Cu$_2$ZnSnSe$_4$ (I$\bar{4}$2m, No. 121), electrons in the conduction band by r2SCAN + SOC (remark: The undoped crystal's own electrons and holes change the coefficient by 10 μV/K or more up to 10¹⁸ per cm³ at 300 K, up to 10¹⁹ at 600 K and up to 10²⁰ at 900 K, and the second set's often at heavier doping and lower temperature too. Those values hang on the gap, and on giving electrons and holes the same relaxation time. r2SCAN usually makes a gap too narrow. HSE06 gives these bands a gap of 0.57 eV) -> thermoelectric power at 600 K and a carrier density of 1e+18 cm⁻³ -75 μV K⁻¹, thermoelectric power at 600 K and a carrier density of 1e+19 cm⁻³ -118 μV K⁻¹, thermoelectric power at 600 K and a carrier density of 1e+20 cm⁻³ -115 μV K⁻¹
RbGaH$_4$ (F$\bar{4}$3m, No. 216), -0.5% biaxial strain in the (111) plane by PBEsol -> lowest zone-center optical phonon frequency (negative if imaginary) 81.30 cm⁻¹, mean high-frequency relative permittivity 2.839, zero-frequency electronic refractive index (directional average) 1.685, extraordinary minus ordinary refractive index -0.001
Ca$_3$Ni$_2$Cu$_2$Sb$_4$ (P$\bar{3}$m1, No. 164) by r2SCAN -> plasma energy ħω_p 3.16 eV, RMS Fermi velocity 4.33 ×10⁵ m/s, ρλ 23.6 ×10⁻¹⁶ Ω m², smallest intraband plasma frequency 0.60 eV, ω$_p$,max 3.85 eV, resistivity–mean free path product along the best axis 16.1 ×10⁻¹⁶ Ω m²
Ca2SnTe3 (Immm) by LDA -> ΔE$_f$ -1.2 eV/atom
C$_{12}$H$_{32}$N$_2$O$_{20}$P$_4$Sn$_6$ (P$\bar{1}$, No. 2) by HSE06 -> calculated minimum vertical gap between the valence and conduction bands 4.55 eV, calculated E$_g$ (with SOC) 4.53 eV, calculated minimum direct band gap with spin-orbit coupling 4.53 eV
ordered In$_{0.25}$Ga$_{1.75}$O$_3$ (P$\bar{1}$, No. 2), Ga vacancy defect, site 2i at 0.16 0.67 0.05 by r2SCAN with HSE06 band edges -> no. of unpaired e⁻ (charge +3) 0.00, no. of unpaired e⁻ (charge +1) 2, no. of unpaired e⁻ (charge 0) 1, no. of unpaired e⁻ (charge -2) 1, no. of unpaired e⁻ (charge -3) 0.00
Mg$_5$InZn (P4/mmm, No. 123) by SevenNet-0 (machine-learned potential) -> lowest zone-center optical phonon frequency (negative if imaginary) 69.60 cm⁻¹
ordered MgGeAs$_{0.5}$P$_{1.5}$ (C2, No. 5) by r2SCAN -> atomic volume 23 Å^3/atom
Sr2AuN (Cmcm), holes in the valence band by r2SCAN + SOC (remark: The undoped crystal's own electrons and holes change the coefficient by 10 μV/K or more up to 10²⁰ per cm³ at 300 K, up to 10²⁰ at 600 K and up to 10²¹ at 900 K, and the second set's often at heavier doping and lower temperature too. Those values, of which some even have their sign reversed, hang on the gap, and on giving electrons and holes the same relaxation time. r2SCAN can close a real gap) -> thermoelectric power at 300 K and a carrier density of 1e+18 cm⁻³ -36 μV K⁻¹, thermoelectric power at 300 K and a carrier density of 1e+19 cm⁻³ -8 μV K⁻¹, thermoelectric power at 300 K and a carrier density of 1e+20 cm⁻³ 122 μV K⁻¹
beta-Si3N4 (P63/m), B on Si's site next to Ge on Si's site by r2SCAN (remark: some electrons of B_Si–Ge_Si(-3) may be the host's own) -> (3-/-) defect level above the top of the valence band 4.46 eV
Ti$_2$VIr$_2$CuAl$_2$ (P$\bar{4}$m2, No. 115) by r2SCAN -> average Bader volume per Ti atom 9.4 Å³, average Bader volume per V atom 12.0 Å³, average Bader volume per Ir atom 27.6 Å³, average Bader volume per Cu atom 14.1 Å³, average Bader volume per Al atom 6.6 Å³
Zr$_4$AlSnC$_2$ (P$\bar{6}$m2, No. 187) by r2SCAN -> Zr-4d N(E$_F$) per eV per Zr atom 0.47, Al-3p N(E$_F$) per eV per Al atom 0.18, Sn-5s N(E$_F$) per eV per Sn atom 0.019, Sn-5p N(E$_F$) per eV per Sn atom 0.20, C-2p N(E$_F$) per eV per C atom 0.039
InAl3P3Sb (Pmm2), Ge substituting for In, 1 in 4 by PBEsol -> calculated maximum gap around the Fermi energy 0.363 eV, calculated energy separation between the highest filled and lowest empty states 0.000 eV
GeSb$_2$S$_4$ (R$\bar{3}$m, No. 166) by LDA (remark: without LO-TO splitting) -> ω$_{max}$(Γ) 290 cm⁻¹
Zn(IO3)2 (P21) by r2SCAN -> average Zn Bader charge 1.46 e, average I Bader charge 2.72 e, average O Bader charge -1.15 e
CaHfIrO6 (P-31c) by r2SCAN -> first-order pressure coefficient of the electronic gap -10.4 meV/GPa, calculated derivative of the band gap with respect to ln V 0.99 eV, calculated rate of change of the minimum vertical gap with the natural logarithm of volume 0.92 eV, relative change in magnetic moment per unit volumetric strain, (dM/M)/(dV/V) 0.12, bulk modulus 94.6 GPa
ordered Hf$_{0.5}$Ti$_{0.5}$N (R$\bar{3}$m, No. 166) by r2SCAN (remark: metallic, and in good metals electrons carry most of the heat) -> electronic thermal conductivity from the Wiedemann–Franz law at 300 K 33 W m-1 K-1, K/μ 1.54, longitudinal sound velocity 7.17 km s⁻¹, sound velocity v$_T$ (shear mode) 4.23 km s⁻¹, Debye-averaged speed of sound 4.69 km s⁻¹, θ$_{Debye}$ 635 K, theoretical minimum κ$_L$ 1.8 W m-1 K-1
Fe$_2$TcBr$_8$ (C2/m, No. 12) by HSE06 -> size of the largest magnetic moment inside any iron atomic sphere 3.52 μ_B, size of the largest magnetic moment inside any technetium atomic sphere 2.25 μ_B
CaPd(CO$_3$)$_2$ (R$\bar{3}$, No. 148) by r2SCAN -> atomic volume 11 Å^3/atom
GaGeSe (R-3m) by r2SCAN+rVV10 -> distance to the convex hull 8 meV per atom, energy of cohesion 3.71 eV/atom, D$_{calc}$ 5.09 g/cm3
RbBiCr4O14 (P21/c), Ba on Rb's site, in equilibrium with the phases into which the crystal would decompose by r2SCAN with HSE06 band edges (remark: further charges may be stable) -> formation energy (E$_F$ = E$_g$/2) 0.08 eV
ordered MgMnSi$_{0.25}$Ge$_{0.75}$ (I4mm, No. 107) by PBEsol -> K$_0$ 94 GPa
MgWO$_4$ (C2/c, No. 15), 2D slab, 1 layer by OFR2 (remark: doubtful: it includes the strain energy of another functional's geometry) -> ΔE$_f$ -2.4 eV/atom
ordered Sn$_2$Se$_{2.5}$S$_{0.5}$ (C2/m, No. 12) by r2SCAN+rVV10 -> stiffness coefficient c$_{44}$ 20.0 GPa, stiffness coefficient c$_{55}$ 13.1 GPa, stiffness coefficient c$_{66}$ 23.3 GPa, stiffness coefficient c$_{15}$ -6.4 GPa, stiffness coefficient c$_{25}$ -8.1 GPa, stiffness coefficient c$_{35}$ -9.0 GPa